Q: What does r²SCAN+rVV10 give for Rb₂B₂S₅ in Pnma?
A: The theoretical minimum direct band gap is 3.06 eV.

Task: estimate the r²SCAN+rVV10 result for Ba2RuAuN in P4/mmm.
Answer: absolute value of the nuclear quadrupole coupling constant of ruthenium 303 MHz, position of the highest-frequency peak in the ruthenium NQR spectrum 90.9 MHz, nitrogen electric field gradient (V_zz) -5.82 ×10²¹ V/m², asymmetry parameter of the electric field gradient at N 0.00, absolute value of the nuclear quadrupole coupling constant of nitrogen 2.88 MHz and position of the highest-frequency peak in the nitrogen NQR spectrum 2.16 MHz

Task: estimate the r²SCAN result for EuAl₃CmO₇ in Cmm2.
Answer: minimum aluminum–oxygen bond distance d_min 1.73 Å, Cm–O nearest-neighbor distance 2.34 Å and minimum europium–oxygen bond distance d_min 2.53 Å

Task: estimate the r²SCAN result for the tristrontium tungstate(113̄) surface in P2₁/c.
Answer: γ_surf 0.94 J/m²

When CuMn2O4 (Fd-3m) is measured, the bulk modulus is 198 GPa.
Q: What does r²SCAN+U give for copper manganite in P4₃32?
A: The bulk elastic modulus is 160 GPa.

Q: What does HSE06 give for a Lu self-interstitial (Luᵢ) in lutetium tantalate in I4₁/a?
A: The (3+/2+) level relative to the valence band maximum is 4.36 eV, the (3+/2+) level's depth below the conduction band minimum is 1.65 eV, the (2+/+) level relative to the valence band maximum is 4.48 eV and the (2+/+) level's depth below the conduction band minimum is 1.52 eV.

Q: What does r²SCAN+rVV10 give for the (110) surface of Cs2RuOs(CN)6 in Fm-3m?
A: The surface ionization potential is 5.56 eV.

Task: estimate the PBEsol result for PbTiF₆ in Fm3̄m (uniaxial strain ε = -1.5% along [001]).
Answer: volume 19.8 A^3/atom

Q: What does r²SCAN+rVV10 give for C₁₀H₁₀N₆ in P1̄?
A: The E_hull is 292 meV atom⁻¹, the crystal binding energy relative to isolated atoms is 4.88 eV atom⁻¹ and the D_calc is 1.45 g/cm3.

Q: What does r²SCAN+D3(BJ) give for a two-dimensional crystal of ordered HfS₀.₂Se₁.₈ in Cm (thickness 1 layer)?
A: The cleaving energy is 0.34 J/m².

Task: estimate the PBEsol result for Sc₂NiGa₃ in P3m1.
Answer: lowest ω_opt(Γ) (< 0 if imaginary) 120.9 cm-1

Task: estimate the vdW-DF2 result for MgCdPbZnSe₄ in I4̄ (uniaxial strain ε = +1% along [110]).
Answer: volume 31.7 A^3/atom

Task: estimate the HSE06+SOC result for conduction-band electrons in lithium ditungstate in P1̄ (remark: The electrons are so heavy that they may hop rather than move in bands, which the calculation assumes).
Answer: thermoelectric power at 300 K and a carrier density of 1e+18 cm⁻³ -692 μV/K, thermoelectric power at 300 K and a carrier density of 1e+19 cm⁻³ -494 μV/K, thermoelectric power at 300 K and a carrier density of 1e+20 cm⁻³ -298 μV/K and thermoelectric power at 300 K and a carrier density of 1e+21 cm⁻³ -119 μV/K

Task: estimate the r²SCAN result for MnNi₄Sb in C2/m.
Answer: N(E_F) 0.50 per eV per atom

Q: What does r²SCAN shifted to the HSE06 gap give for Ag₃P₁₁ in Cm?
A: The n (E ∥ a, λ = 589 nm) is 3.85, the n_b(589 nm) is 3.89 and the RI (λ = 589 nm, ⊥ ab plane) is 3.91.

Q: What does r²SCAN+rVV10 give for ordered ZrBr₁.₅Cl₁.₅ in Pm?
A: The E_hull is 9 meV atom⁻¹, the crystal binding energy relative to isolated atoms is 4.39 eV atom⁻¹ and the D_calc is 3.82 g/cm3.

Q: What does GW (G₀W₀@HSE06) give for ordered Sc₀.₅In₀.₂₅Al₀.₂₅N in Pm (+1% (010) biaxial strain)?
A: The theoretical minimum direct band gap is 3.216 eV.

Q: What does r²SCAN+SOC give for CsZn₂SbBr₈ in R3̄?
A: The spin splitting of the valence band is 0.00 meV, the linear spin-splitting coefficient for holes is 0.00 eV Å, the spin-orbit split-off energy of the conduction band is 0.45 eV, the conduction-band spin splitting is 0.00 meV and the k-linear conduction-band spin-splitting coefficient is 0.00 eV Å.

Task: estimate the r²SCAN and r²SCAN+rVV10 result for SnSiSe4 in P-42c.
Answer: largest linear electro-optic coefficient 3.89 pm/V, maximum electro-optic figure of merit n³r 71.0 pm/V and max. EO figure of merit n³r/ε_r (ε_r parallel to the field) 7.38 pm/V

Q: What does r²SCAN give for amorphous W76Al18Nb6 (remark: a learned potential made the glass; some cells are partly ordered)?
A: The material density is 15.3 g/cm3.

Task: estimate the r²SCAN result for ZrRuCuZn in Pmmm.
Answer: electron-phonon coupling strength λ 0.608 and electron mean free path λ (300 K) 3.805 nm

Task: estimate the r²SCAN result for germylrubidium in P2₁/m.
Answer: rubidium electric field gradient (V_zz) -1.33 ×10²¹ V/m², asymmetry parameter of the electric field gradient at Rb 0.05, absolute value of the nuclear quadrupole coupling constant of rubidium 4.30 MHz, position of the highest-frequency peak in the rubidium NQR spectrum 2.15 MHz, germanium electric field gradient (V_zz) -14.5 ×10²¹ V/m² and asymmetry parameter of the electric field gradient at Ge 0.07

Q: What does r²SCAN give for AgAuZn₆ in P6̄m2?
A: The bulk resistivity times mean free path along the axis where the product is largest is 10.1 ×10⁻¹⁶ Ω m².

Q: What does r²SCAN give for Ra₂Yb(BO₃)₂ in C2/m?
A: The Yb 5d PDOS per atom integrated over occupied states is 0.9, the ytterbium 5d band centre (filled states only, Fermi level at zero) is -7.32 eV, the ytterbium 4f band centre (filled states only, Fermi level at zero) is -0.08 eV, the B 2p PDOS per atom integrated over occupied states is 1.0 and the boron 2p band centre (filled states only, Fermi level at zero) is -8.51 eV.

Q: What does r²SCAN give for LaMgZn₁₁ in C2/m?
A: The La 5d PDOS at E_F (states/eV/La atom) is 0.57, the La 4f PDOS at E_F (states/eV/La atom) is 0.077 and the Zn 3d PDOS at E_F (states/eV/Zn atom) is 0.004.

Task: estimate the r²SCAN result for HoMg₂ in P6₃/mmc.
Answer: bulk elastic modulus 46 GPa

Task: estimate the r²SCAN result for HfMoP in P6̄2m.
Answer: temperature coefficient of resistivity at 300 K 0.38 % per K, ρ(77 K) 5.6 micro-ohm cm, 8 nm wire resistivity at 300 K along the best of three axes 44 micro-ohm cm, current-weighted electron mean free path at 300 K 6.8 nm, Drude lifetime τ_D at T = 300 K 16 fs and carrier thermal conductivity at 300 K according to the Wiedemann–Franz law 17 W/(m·K)

Task: estimate the r²SCAN result for ZnRuSbO6 in P42nm (at 300 K).
Answer: frequency ω at which the normalized cumulative κ_L of 100 nm grains reaches 50% 97 cm-1 and frequency ω at which the normalized cumulative κ_L of 100 nm grains reaches 90% 213 cm-1

Task: estimate the r²SCAN result for Gd7YO12 in I212121 (remark: without LO-TO splitting).
Answer: highest-frequency Γ mode without LO–TO splitting 571 cm-1

Task: estimate the r²SCAN+rVV10 result for HfP₂Se₆ in R3 (temperature: 300 K).
Answer: phononic part of the thermal conductivity 2.6 W/(m·K), lattice thermal conductivity without isotope scattering 2.6 W/(m·K), κ_ph with boundary scattering for 100 nm grains 1.6 W/(m·K), lattice thermal diffusivity 1.8 mm²/s, heat capacity at constant volume (C_v) 1.40 MJ/(m³ K) and heat-capacity-weighted mean anharmonic linewidth relative to frequency (%) 1.2

Q: What does r²SCAN give for ordered Ba₀.₅Sr₀.₅Sc₄Ru₃Sb in P4mm?
A: The bulk elastic modulus is 69 GPa.

Task: estimate the r²SCAN shifted to the HSE06 gap result for SrGa₂(P₂O₇)₂ in P1̄.
Answer: photon energy hν at the 1 per micron onset of direct absorption 7.47 eV, theoretical E_onset − E_g 0.75 eV, photon energy hν at the 10 per micron onset of direct absorption 8.31 eV, α at 589 nm (direct transitions only) 0.00 per μm and photovoltaic efficiency limit of a 0.5 μm film from direct optical transitions 0.0 %